Compound & Symmetry & Case & Method & Result \\
\hline
Ni$_{3}$Dy$_{4}$Ge & #25 & - & r2SCAN & bulk modulus 82 GPa \\
CdTlF$_{3}$ & #129 & - & HSE06 & computed least direct gap 4.27 eV \\
Li2PtIn & F-43m & - & r2SCAN & absorption of a small sphere in water (400 to 700 nm) 37 μm²/μm³; absorption of a small sphere in water (700 to 1350 nm) 2.0 μm²/μm³ \\
AlAgSeS & #9 & positive charge carriers (holes) & r2SCAN + SOC & highest power factor over relaxation time (300 K) 24 ×10¹⁰ W/(m K² s); highest power factor over relaxation time (600 K) 33 ×10¹⁰ W/(m K² s); highest power factor over relaxation time (900 K) 35 ×10¹⁰ W/(m K² s) \\